Calculated properties

[DFT-r2SCAN] In3GaAl2As5P (Cm): onset of strong absorption (10 per μm) = 2.255 eV, reflectance at 589 nm = 34.20 %, refractive index at 589 nm = 3.787, extinction coefficient at 589 nm = 0.327, refractive index at 193 nm = 1.340, extinction coefficient at 193 nm = 2.688
[DFT-r2SCAN] Ni2AgGa2 (P4/mbm): permittivity at 633 nm (ε1) = 4.2, permittivity at 633 nm (ε2) = 24
[r2SCAN's bands fitted to HSE06's (with spin-orbit coupling)] Sb2Te3 (P-3m1), temperature: 300, bands: hse06, carriers: holes, doping: 19: band gap of the bands used, in HSE06 with spin-orbit coupling = 0.16 eV
[r2SCAN+U] Mn3OF8 (P-1): field gradient Vzz (O) = -11.8 ×10²¹ V/m², field gradient's asymmetry (O) = 0.92, quadrupole coupling size (O) = 7.27 MHz, highest NQR line (O) = 1.95 MHz
[r2SCAN with HSE06 band edges] monoclinic RbTaO3, native Rb interstitial (remark: further charges may be stable): unpaired electrons (charge +1) = 0.00, unpaired electrons (charge 0) = 1
[DFT-r2SCAN] Pd6GaSn2 (P-62m): shear modulus = 35.1 GPa, Young's modulus = 97.4 GPa, Poisson ratio = 0.39, density = 10.7 g/cm³, hydrostatic bulk modulus = 136 GPa, universal anisotropy index = 3.0
[r2SCAN+rVV10] K5BiCl8 (I-4): field gradient Vzz (Bi) = 12.2 ×10²¹ V/m², field gradient's asymmetry (Bi) = 0.00, quadrupole coupling size (Bi) = 125 MHz, highest NQR line (Bi) = 20.8 MHz
[DFT-r2SCAN] Sr2InTaO6 (I4/m) (remark: has imaginary modes): electronic permittivity = 4.11, refractive index = 2.03, birefringence = 0.022, reflectance below the gap = 0.115, electronic polarisability = 16.3 Å³ per formula unit, highest polar longitudinal frequency = 752 cm-1
[r2SCAN shifted to the HSE06 gap] Sr2Np2O7 (P21/m): refractive index at long wavelengths = 2.00, electronic permittivity = 4.01, refractive index at 589 nm = 2.06, birefringence at long wavelengths = 0.120, birefringence at 589 nm = 0.095, Abbe number = 17
[DFT-r2SCAN] CaY2Cu2Al7 (R-3m): electrons per atom (filled shells, Y 4d) = 2.2, band centre from the Fermi level (filled shells, Y 4d) = -1.85 eV, electrons per atom (filled shells, Cu 3d) = 9.7, band centre from the Fermi level (filled shells, Cu 3d) = -3.64 eV, electrons per atom (filled shells, Al 3p) = 2.4, band centre from the Fermi level (filled shells, Al 3p) = -3.15 eV
[DFT-r2SCAN] MgAuZn3 (P21/m): reflectance (450 nm) = 73 %, reflectance (550 nm) = 78 %, reflectance (633 nm) = 77 %, reflectance (650 nm) = 77 %
[r2SCAN+U, with HSE06's ε∞] MgCrP2O7 (C2): static dielectric constant = 11.7